Calculated properties

According to r2SCAN+rVV10, CsAgPdBr6 (P312) has an electron effective mass mn* (density of states) of 7.1 m0, an effective density of states in the conduction band at 300 K of 4.7e+20 cm⁻³, an energy separation between the two lowest conduction bands of 0.06 eV, a mh* of 11 m0, a density-of-states mass md* for holes of 13 m0 and a 300 K effective density of valence-band states NV of 1.1e+21 cm⁻³. At the r2SCAN+rVV10 level, C8H12N2O8Zn (P21/c) shows a stiffness coefficient c11 of 87.0 GPa, a stiffness coefficient c12 of 5.6 GPa, a stiffness coefficient c13 of 27.7 GPa, a stiffness coefficient c22 of 36.6 GPa, a stiffness coefficient c23 of 14.9 GPa and a stiffness coefficient c33 of 31.5 GPa.